With r²SCAN+D4, we obtain for orthorhombic HgMo2O7 (space group Cmc2_1) a conventional cell volume of 502.8 Å³, a number of atoms in the cell of 40 and a volume per atom of 12.57 Å³.

With WC, we obtain for tetragonal ordered Cd0.5Hg0.5S (space group P4/mmm) a conventional cell volume of 80.57 Å³ and a number of atoms in the cell of 4.

With PBEsol, we obtain for rhombohedral MgNiO2 (space group R-3m) a conventional cell volume (hexagonal axes) of 109.3 Å³, a number of atoms in the cell of 12 and a volume per atom of 9.109 Å³.

With RPBE, we obtain for L21 Cu2NiSn a conventional cell volume of 231.8 Å³ and a number of formula units Z of 4.

Calculations on Pb4SnSe2Te3 (space group Imm2) with GFN1-xTB (tight binding) yield a conventional cell volume (20 atoms) of 551.4 Å³ and a volume per atom of 27.57 Å³.

Calculations on trigonal Pt3Au2Cu (space group P-3m1) with HSE06 yield a conventional cell volume (6 atoms) of 92.50 Å³.

With PBEsol, we obtain for In3Al3As4P2 (space group Cm) a conventional cell volume of 586.6 Å³, a number of formula units Z of 2 and a volume per atom of 24.44 Å³.

Calculations on MgTiPdZn (space group F-43m) with r2SCAN yield a conventional cell volume of 250.6 Å³, a number of atoms in the cell of 16 and a volume per atom of 15.66 Å³.

With r2SCAN, we obtain for trigonal AuGeBi (space group P3m1) a conventional cell volume (Z = 1) of 70.90 Å³ and a volume per atom of 23.63 Å³.

Calculations on monoclinic In4NPAs2 (space group Pm) with PET-OMAD-S (machine-learned potential) yield a conventional cell volume (8 atoms) of 191.0 Å³ and a volume per atom of 23.88 Å³.

Calculations on tetragonal Au8Ge (space group I4/mmm) with PBEsol yield a conventional cell volume of 308.0 Å³ and a number of formula units Z of 2.

Calculations on Sn2Ge (space group R3m) with r2SCAN yield a conventional cell volume (hexagonal axes, 162 atoms) of 5006 Å³.

With r2SCAN, we obtain for rhombohedral LaZrN2 (space group R-3m) a conventional cell volume (hexagonal axes, Z = 3) of 175.4 Å³ and a volume per atom of 14.62 Å³.

With rev-vdW-DF2, we obtain for orthorhombic ordered TiCl1.5Br1.5 (space group Amm2) a conventional cell volume of 412.4 Å³ and a number of atoms in the cell of 16.

Calculations on orthorhombic GaGe2 (space group Pmma) with r2SCAN yield a conventional cell volume (12 atoms) of 257.9 Å³.

With r2SCAN, we obtain for MnFe2B4 (space group Immm) a conventional cell volume of 110.9 Å³ and a number of formula units Z of 2.

Calculations on tetragonal Hf4Mo (space group I4/m) with HSE12s yield a conventional cell volume (Z = 2) of 214.0 Å³ and a volume per atom of 21.40 Å³.

Calculations on tetragonal LuBiO2Cl2 (space group P4mm) with r²SCAN+rVV10 yield a conventional cell volume of 102.5 Å³ and a number of formula units Z of 1.

With r2SCAN, we obtain for orthorhombic K5RhO4 (space group Pmmn) a conventional cell volume of 357.8 Å³ and a number of formula units Z of 2.

With HSE06, we obtain for cubic WMn4Al (space group F-43m) (remark: doubtful) a conventional cell volume (Z = 4) of 387.4 Å³.

With PET-MAD-S 1.6 (machine-learned potential), we obtain for trigonal RaAs2O6 (space group P-31m) a conventional cell volume of 126.1 Å³, a number of formula units Z of 1 and a volume per atom of 14.01 Å³.

Calculations on orthorhombic Rb2AuBr3Cl (space group Amm2) with PBEsol yield a conventional cell volume (Z = 2) of 492.4 Å³ and a volume per atom of 35.17 Å³.

With PBE, we obtain for tetragonal GaSbP2 (space group P-4m2) a conventional cell volume of 102.5 Å³ and a number of atoms in the cell of 4.

With SevenNet-l3i5 (machine-learned potential), we obtain for rhombohedral Al (space group R-3c) a conventional cell volume (hexagonal axes, 24 atoms) of 403.8 Å³ and a volume per atom of 16.82 Å³.